Computed values

monoclinic Y6SbTe3S2 [C2/m] / r2SCAN+rVV10 / stiffness coefficient c44: 59.6 GPa / stiffness coefficient c55: 59.7 GPa / stiffness coefficient c66: 41.6 GPa / stiffness coefficient c15: -24.8 GPa / stiffness coefficient c25: 25.5 GPa / stiffness coefficient c35: 0.4 GPa
monoclinic Pb2YSbO6 [C2/m] / DFT-r2SCAN / stiffness coefficient c11: 247 GPa / stiffness coefficient c12: 91.8 GPa / stiffness coefficient c13: 115 GPa / stiffness coefficient c22: 226 GPa / stiffness coefficient c23: 97.7 GPa / stiffness coefficient c33: 189 GPa
Ca4MgSe5 [R-3m] / r2SCAN+rVV10 / stiffness coefficient c11: 102 GPa / stiffness coefficient c12: 31.5 GPa / stiffness coefficient c13: 35.0 GPa / stiffness coefficient c33: 100 GPa / stiffness coefficient c44: 42.9 GPa / stiffness coefficient c14: 6.2 GPa
monoclinic Ba3CuPtO6 [C2/c] / DFT-r2SCAN / stiffness coefficient c44: 43.6 GPa / stiffness coefficient c55: 64.2 GPa / stiffness coefficient c66: 36.4 GPa / stiffness coefficient c15: 9.7 GPa / stiffness coefficient c25: -8.2 GPa / stiffness coefficient c35: -2.3 GPa
tetragonal MgRh2B2 [I4/mmm] / DFT-r2SCAN / stiffness coefficient c11: 318 GPa / stiffness coefficient c12: 197 GPa / stiffness coefficient c13: 143 GPa / stiffness coefficient c33: 267 GPa / stiffness coefficient c44: 84.9 GPa / stiffness coefficient c66: 189 GPa
tetragonal Co9Si4B2 [I-42m] / DFT-r2SCAN / stiffness coefficient c11: 412 GPa / stiffness coefficient c12: 153 GPa / stiffness coefficient c13: 159 GPa / stiffness coefficient c33: 383 GPa / stiffness coefficient c44: 118 GPa / stiffness coefficient c66: 123 GPa
Ba2InTiSe5 [Cmc21] / r2SCAN+rVV10 / stiffness coefficient c44: 21.3 GPa / stiffness coefficient c55: 33.1 GPa / stiffness coefficient c66: 26.7 GPa
monoclinic CuMg4O5 [C2/m] / DFT-r2SCAN / stiffness coefficient c44: 128 GPa / stiffness coefficient c55: 90.6 GPa / stiffness coefficient c66: 140 GPa / stiffness coefficient c15: -27.1 GPa / stiffness coefficient c25: -3.7 GPa / stiffness coefficient c35: -39.2 GPa
monoclinic strontium tin oxide [C2/m] / DFT-r2SCAN / stiffness coefficient c46: 15.9 GPa
monoclinic Ga4SiO8 [C2/m] / DFT-r2SCAN / stiffness coefficient c46: -0.8 GPa
orthorhombic Ta2Ni3Se8 [Pbam] / DFT-r2SCAN / stiffness coefficient c44: 15.8 GPa / stiffness coefficient c55: 19.7 GPa / stiffness coefficient c66: 30.9 GPa
hexagonal La6RhAl2 [P-62m] / DFT-r2SCAN / stiffness coefficient c11: 60.8 GPa / stiffness coefficient c12: 22.6 GPa / stiffness coefficient c13: 26.9 GPa / stiffness coefficient c33: 48.0 GPa / stiffness coefficient c44: 18.5 GPa
monoclinic SrAgZnF6 [C2/c] / DFT-r2SCAN / stiffness coefficient c11: 92.7 GPa / stiffness coefficient c12: 54.9 GPa / stiffness coefficient c13: 52.5 GPa / stiffness coefficient c22: 108 GPa / stiffness coefficient c23: 54.2 GPa / stiffness coefficient c33: 64.8 GPa
hexagonal Ca2ZnGe3 [P6_3/mmc] / DFT-r2SCAN / stiffness coefficient c11: 127 GPa / stiffness coefficient c12: 43.4 GPa / stiffness coefficient c13: 30.6 GPa / stiffness coefficient c33: 69.0 GPa / stiffness coefficient c44: 37.9 GPa
Ba(AsF6)2 [P1] / r2SCAN+rVV10 / stiffness coefficient c44: 5.2 GPa / stiffness coefficient c55: 5.9 GPa / stiffness coefficient c66: 9.1 GPa / stiffness coefficient c14: 0.0 GPa / stiffness coefficient c15: -0.4 GPa / stiffness coefficient c16: 0.2 GPa
trigonal TiSnS2 [P3m1] / r2SCAN+rVV10 (remark: elastically unstable) / stiffness coefficient c11: 127 GPa / stiffness coefficient c12: 37.3 GPa / stiffness coefficient c13: 14.2 GPa / stiffness coefficient c33: 109 GPa / stiffness coefficient c44: -10.3 GPa / stiffness coefficient c14: 2.1 GPa